{"formula": "hexagonal La2O2S", "sg": "P6_3/mmc", "xc": "r²SCAN", "vibrational free energy (50 K) [meV/atom]": 43, "vibrational free energy (100 K) [meV/atom]": 41, "vibrational free energy (200 K) [meV/atom]": 27, "vibrational free energy (298 K) [meV/atom]": 4, "vibrational free energy (600 K) [meV/atom]": -109, "vibrational free energy (1000 K) [meV/atom]": -316}
{"formula": "monoclinic NbMg2N3", "sg": "C2/c", "xc": "r²SCAN", "vibrational free energy (50 K) [meV/atom]": 76, "vibrational free energy (100 K) [meV/atom]": 76, "vibrational free energy (200 K) [meV/atom]": 70, "vibrational free energy (298 K) [meV/atom]": 58, "vibrational free energy (600 K) [meV/atom]": -13, "vibrational free energy (1000 K) [meV/atom]": -162}
{"formula": "rhombohedral Ni5O8", "sg": "R-3m", "xc": "r²SCAN+U", "vibrational free energy (50 K) [meV/atom]": 81, "vibrational free energy (100 K) [meV/atom]": 80, "vibrational free energy (200 K) [meV/atom]": 75, "vibrational free energy (298 K) [meV/atom]": 64, "vibrational free energy (600 K) [meV/atom]": -3, "vibrational free energy (1000 K) [meV/atom]": -145}
{"formula": "K4(CO3)2·3H2O", "sg": "C2/c", "xc": "r²SCAN+rVV10", "vibrational free energy (50 K) [meV/atom]": 146, "vibrational free energy (100 K) [meV/atom]": 144, "vibrational free energy (200 K) [meV/atom]": 134, "vibrational free energy (298 K) [meV/atom]": 117, "vibrational free energy (600 K) [meV/atom]": 38, "vibrational free energy (1000 K) [meV/atom]": -111}
{"formula": "monoclinic InSbSe", "sg": "Pm", "xc": "r²SCAN+rVV10", "vibrational free energy (50 K) [meV/atom]": 21, "vibrational free energy (100 K) [meV/atom]": 14, "vibrational free energy (200 K) [meV/atom]": -15, "vibrational free energy (298 K) [meV/atom]": -54, "vibrational free energy (600 K) [meV/atom]": -220, "vibrational free energy (1000 K) [meV/atom]": -500}
{"formula": "alpha-BeSO4", "xc": "r²SCAN", "vibrational free energy (50 K) [meV/atom]": 111, "vibrational free energy (100 K) [meV/atom]": 111, "vibrational free energy (200 K) [meV/atom]": 105, "vibrational free energy (298 K) [meV/atom]": 95, "vibrational free energy (600 K) [meV/atom]": 35, "vibrational free energy (1000 K) [meV/atom]": -92}
{"formula": "orthorhombic InPtCa", "sg": "Pnma", "xc": "r²SCAN", "vibrational free energy (50 K) [meV/atom]": 21, "vibrational free energy (100 K) [meV/atom]": 16, "vibrational free energy (200 K) [meV/atom]": -10, "vibrational free energy (298 K) [meV/atom]": -47, "vibrational free energy (600 K) [meV/atom]": -206, "vibrational free energy (1000 K) [meV/atom]": -476}
{"formula": "tetragonal Mn5SiB2", "sg": "I4/mcm", "xc": "r²SCAN", "vibrational free energy (50 K) [meV/atom]": 62, "vibrational free energy (100 K) [meV/atom]": 61, "vibrational free energy (200 K) [meV/atom]": 54, "vibrational free energy (298 K) [meV/atom]": 38, "vibrational free energy (600 K) [meV/atom]": -46, "vibrational free energy (1000 K) [meV/atom]": -214}
{"formula": "monoclinic InKP2O7", "sg": "P2_1/c", "xc": "r²SCAN", "vibrational free energy (50 K) [meV/atom]": 87, "vibrational free energy (100 K) [meV/atom]": 85, "vibrational free energy (200 K) [meV/atom]": 75, "vibrational free energy (298 K) [meV/atom]": 58, "vibrational free energy (600 K) [meV/atom]": -25, "vibrational free energy (1000 K) [meV/atom]": -187}
{"formula": "gamma′-V2O5", "sg": "Pnma", "xc": "r²SCAN", "vibrational free energy (50 K) [meV/atom]": 77, "vibrational free energy (100 K) [meV/atom]": 75, "vibrational free energy (200 K) [meV/atom]": 65, "vibrational free energy (298 K) [meV/atom]": 49, "vibrational free energy (600 K) [meV/atom]": -36, "vibrational free energy (1000 K) [meV/atom]": -201}
{"formula": "La2OS2", "sg": "Pnma", "xc": "r²SCAN", "vibrational free energy (50 K) [meV/atom]": 37, "vibrational free energy (100 K) [meV/atom]": 33, "vibrational free energy (200 K) [meV/atom]": 16, "vibrational free energy (298 K) [meV/atom]": -11, "vibrational free energy (600 K) [meV/atom]": -136, "vibrational free energy (1000 K) [meV/atom]": -360}
{"formula": "monoclinic VSiO3", "sg": "C2/c", "xc": "r²SCAN+U", "vibrational free energy (50 K) [meV/atom]": 90, "vibrational free energy (100 K) [meV/atom]": 89, "vibrational free energy (200 K) [meV/atom]": 84, "vibrational free energy (298 K) [meV/atom]": 72, "vibrational free energy (600 K) [meV/atom]": 7, "vibrational free energy (1000 K) [meV/atom]": -133}
{"formula": "cubic SnNa8P4", "sg": "Fd-3m", "xc": "r²SCAN", "vibrational free energy (50 K) [meV/atom]": 30, "vibrational free energy (100 K) [meV/atom]": 26, "vibrational free energy (200 K) [meV/atom]": 7, "vibrational free energy (298 K) [meV/atom]": -23, "vibrational free energy (600 K) [meV/atom]": -158, "vibrational free energy (1000 K) [meV/atom]": -397}
{"formula": "olivine-type Mg2SiS4", "xc": "r²SCAN", "vibrational free energy (50 K) [meV/atom]": 49, "vibrational free energy (100 K) [meV/atom]": 48, "vibrational free energy (200 K) [meV/atom]": 36, "vibrational free energy (298 K) [meV/atom]": 16, "vibrational free energy (600 K) [meV/atom]": -87, "vibrational free energy (1000 K) [meV/atom]": -280}
{"formula": "HfZrS6", "sg": "Pm", "xc": "r²SCAN+rVV10", "vibrational free energy (50 K) [meV/atom]": 43, "vibrational free energy (100 K) [meV/atom]": 41, "vibrational free energy (200 K) [meV/atom]": 27, "vibrational free energy (298 K) [meV/atom]": 4, "vibrational free energy (600 K) [meV/atom]": -108, "vibrational free energy (1000 K) [meV/atom]": -316}
{"formula": "AgSiP", "sg": "R3m", "xc": "r²SCAN", "vibrational free energy (50 K) [meV/atom]": 45, "vibrational free energy (100 K) [meV/atom]": 40, "vibrational free energy (200 K) [meV/atom]": 21, "vibrational free energy (298 K) [meV/atom]": -8, "vibrational free energy (600 K) [meV/atom]": -133, "vibrational free energy (1000 K) [meV/atom]": -358}
{"formula": "sulvanite-type TaCu3S4", "sg": "P-43m", "xc": "r²SCAN", "vibrational free energy (50 K) [meV/atom]": 38, "vibrational free energy (100 K) [meV/atom]": 34, "vibrational free energy (200 K) [meV/atom]": 16, "vibrational free energy (298 K) [meV/atom]": -11, "vibrational free energy (600 K) [meV/atom]": -137, "vibrational free energy (1000 K) [meV/atom]": -363}
{"formula": "PrCoSi", "sg": "P4/nmm", "xc": "r²SCAN+rVV10", "vibrational free energy (50 K) [meV/atom]": 39, "vibrational free energy (100 K) [meV/atom]": 36, "vibrational free energy (200 K) [meV/atom]": 20, "vibrational free energy (298 K) [meV/atom]": -5, "vibrational free energy (600 K) [meV/atom]": -125, "vibrational free energy (1000 K) [meV/atom]": -343}
{"formula": "monoclinic BiLaK2Te4", "sg": "P2/m", "xc": "r²SCAN+rVV10", "vibrational free energy (50 K) [meV/atom]": 15, "vibrational free energy (100 K) [meV/atom]": 7, "vibrational free energy (200 K) [meV/atom]": -25, "vibrational free energy (298 K) [meV/atom]": -69, "vibrational free energy (600 K) [meV/atom]": -248, "vibrational free energy (1000 K) [meV/atom]": -546}
{"formula": "tetragonal InAg2BSe4", "sg": "I-4", "xc": "r²SCAN", "vibrational free energy (50 K) [meV/atom]": 31, "vibrational free energy (100 K) [meV/atom]": 25, "vibrational free energy (200 K) [meV/atom]": 0.0, "vibrational free energy (298 K) [meV/atom]": -35, "vibrational free energy (600 K) [meV/atom]": -185, "vibrational free energy (1000 K) [meV/atom]": -442}
{"formula": "Sr5CaS6", "sg": "C2/m", "xc": "r²SCAN+rVV10", "vibrational free energy (50 K) [meV/atom]": 31, "vibrational free energy (100 K) [meV/atom]": 28, "vibrational free energy (200 K) [meV/atom]": 10, "vibrational free energy (298 K) [meV/atom]": -19, "vibrational free energy (600 K) [meV/atom]": -150, "vibrational free energy (1000 K) [meV/atom]": -384}
{"formula": "monoclinic NbYO4", "sg": "P2/c", "xc": "r²SCAN", "vibrational free energy (50 K) [meV/atom]": 69, "vibrational free energy (100 K) [meV/atom]": 68, "vibrational free energy (200 K) [meV/atom]": 60, "vibrational free energy (298 K) [meV/atom]": 44, "vibrational free energy (600 K) [meV/atom]": -38, "vibrational free energy (1000 K) [meV/atom]": -202}
{"formula": "monoclinic Ti2SrO5", "sg": "C2", "xc": "r²SCAN", "vibrational free energy (50 K) [meV/atom]": 67, "vibrational free energy (100 K) [meV/atom]": 65, "vibrational free energy (200 K) [meV/atom]": 55, "vibrational free energy (298 K) [meV/atom]": 39, "vibrational free energy (600 K) [meV/atom]": -49, "vibrational free energy (1000 K) [meV/atom]": -221}
{"formula": "tetragonal AmAsO4", "sg": "I4_1/a", "xc": "r²SCAN", "vibrational free energy (50 K) [meV/atom]": 69, "vibrational free energy (100 K) [meV/atom]": 68, "vibrational free energy (200 K) [meV/atom]": 57, "vibrational free energy (298 K) [meV/atom]": 40, "vibrational free energy (600 K) [meV/atom]": -49, "vibrational free energy (1000 K) [meV/atom]": -221}